Computed values

- USr4ON4 [I4/m, tetragonal]: r2SCAN magnetic moment 0.00 μB/formula unit
- VNiTeS3 [P3, trigonal]: r2SCAN+rVV10 (remark: the magnetic order is undecided) net magnetic moment per formula unit 1.13 μB
- SrCd2Ge2 [I4/mmm]: r2SCAN+rVV10 total magnetic moment per formula unit 0.00 μB
- Fe4ZrSiGe [Cmmm, orthorhombic]: PBEsol (remark: another spin order may be lower) net moment per formula unit 3.36 μB
- Mn2SeTe [Pmmn, orthorhombic]: PBEsol (remark: not the ground state) net moment 8.41 μB/formula unit
- V3FeB2 [Pmm2]: r2SCAN net moment 0.99 μB per formula unit
- GeSiO4 [Pc]: r2SCAN+U magnetic moment 0.00 μB per formula unit
- Al6Ge [R-3m, rhombohedral]: r2SCAN total spin moment 0.00 μB per formula unit
- MoCaBa2O6 [Fm-3m, cubic]: r2SCAN total magnetic moment 0.00 μB per formula unit
- Fe2CrB3 [Amm2, orthorhombic]: SCAN (remark: another spin order may be lower) magnetic moment 4.7 μB/formula unit
- Ga2SrGe2O8 [C2/c, monoclinic]: r2SCAN magnetic moment 0.00 μB/formula unit
- Sc5Te3 [P6_3/mcm, hexagonal]: r2SCAN magnetic moment 0.00 μB per formula unit
- double perovskite TiMnLa2O6: r2SCAN+U net moment 0.00 μB per formula unit
- Bi4Te3S3 [R3m, rhombohedral]: HSE06+D3 net moment per formula unit 0.00 μB
- BiNiPt6 [P4/mmm, tetragonal]: LDA (remark: another spin order may be lower) net moment per formula unit 1.13 μB
- Lu2NaOF5 [P1, triclinic]: r2SCAN net magnetic moment per formula unit 0.00 μB
- CoIrMnGe [F-43m, cubic]: r2SCAN+SOC magnetic moment 5.02 μB/formula unit
- wolframite-type MgMoO4 [P2/c]: r2SCAN+rVV10 total magnetic moment per formula unit 0.00 μB
- Pt4Mn4B [P4/mmm, tetragonal]: r2SCAN (remark: the magnetic order is undecided) total spin moment per formula unit 0.00 μB
- Mg3NiO4 [R-3m]: r2SCAN+U (remark: the magnetic order is undecided) magnetic moment per formula unit 2.0 μB
- Fe2Nb4O13 [Cmmm]: r2SCAN net magnetic moment 0.00 μB per formula unit
- SmScSi [I4/mmm]: r2SCAN (remark: 4f moments left out) total magnetic moment per formula unit 1.0 μB
- L12 In3Tm: r2SCAN (remark: 4f moments left out) magnetic moment 0.00 μB/formula unit
- ytterbium manganite (YbMnO3) [P6_3cm, hexagonal]: r2SCAN+U total magnetic moment 2.33 μB per formula unit